Simulation summary

According to rev-vdW-DF2, Fe2PCl (P4mm) (remark: doubtful) has a unit cell volume of 64.48 Å³ and a number of atoms in the cell of 4.
At the DFT-r2SCAN level, Ba$_{16}$Hf$_7$MnO$_{32}$ (P4/mmm) shows a unit cell volume (56 atoms) of 921.2 Å³ and a volume per atom of 16.45 Å³.